DFT results

Calculations on tetragonal ZrTiNi2Ge4 (space group #99) with MS0 yield a near-Fermi-level density of states (DOS, window half-width ≈ 0.2 eV) of 0.650 states/eV per atom.
Calculations on orthorhombic Ni2CuAl (space group #59) with r²SCAN yield a near-Fermi-level density of states (DOS, window half-width ≈ 0.2 eV) of 0.411 states/eV per atom.
Calculations on monoclinic AgCuS6 (space group #12) with r2SCAN+rVV10 yield a near-Fermi-level density of states (DOS, window half-width ≈ 0.2 eV) of 0.333 states/eV per atom.
With SG4, we obtain for monoclinic Ga3Al2N4Sb (space group #8) (+3% (001) biaxial strain, out-of-plane dimension fixed) a near-Fermi-level density of states (DOS, window half-width ≈ 0.2 eV) of 0.192 states/eV per atom.